Simulation summary

rhombohedral lead lanthanum iron oxide (PbLaFe$_{2}$O$_{6}$) (space group #155) was studied in HSE (remark: another spin order may be lower), where its net magnetisation per formula unit equals 9.0 μ_B.
Within GGA-PBEsol, MnNi5 (space group Amm2) is found to have a net magnetisation per formula unit of 5.54 μ_B.